Calculated properties

compound  space group  case  functional  remark  result
PrLiO2  P21/c  chlorine substitutional on oxygen (Cl_O), reduced coordinates (0.07, 0.63, 0.8), position 4e  r2SCAN with HSE06 band edges  further charges may be stable  unpaired-spin count for q = +1 0.00; unpaired-spin count for q = 0 1
Si2CN4  Aea2  germanium substitutional on carbon (Ge_C)  r2SCAN with HSE06 band edges  further charges may be stable  unpaired-spin count for q = +1 1; unpaired-spin count for q = 0 0.00; unpaired-spin count for q = -1 1; unpaired-spin count for q = -2 0.00
AlMg2AgTe4  I-42m  beryllium substitutional on aluminum (Be_Al)  r2SCAN+rVV10 with HSE06 band edges  -  unpaired-spin count for q = 0 1; unpaired-spin count for q = -1 0.00
Zn3CdS4  P-43m  sulfur antisite on the cadmium site (S_Cd)  r2SCAN with HSE06 band edges  -  unpaired-spin count for q = +2 0.00; unpaired-spin count for q = +1 1; unpaired-spin count for q = 0 0.00; unpaired-spin count for q = -1 1; unpaired-spin count for q = -2 0.00
TmCsS2  R-3m  sulfur vacancy (V_S)  r2SCAN+rVV10 with HSE06 band edges  further charges may be stable  unpaired-spin count for q = +2 0.00; unpaired-spin count for q = +1 1; unpaired-spin count for q = 0 0.00
Ba5Sb4  Cmce  Ge on Sb's site, site 8f at 0 0.11 0.61  r2SCAN+rVV10 with HSE06 band edges  further charges may be stable  unpaired-spin count for q = 0 1; unpaired-spin count for q = -1 0.00
MgBaO2  P4/nmm  nitrogen substitutional on oxygen (N_O), crystallographic site 2c, frac. coords. [0.25, 0.25, 0.66]  r2SCAN with HSE06 band edges  -  unpaired-spin count for q = +1 2; unpaired-spin count for q = 0 1; unpaired-spin count for q = -1 0.00
LiBeP  P4/nmm  P vacancy  r2SCAN with HSE06 band edges  -  unpaired-spin count for q = +1 0.00; unpaired-spin count for q = 0 1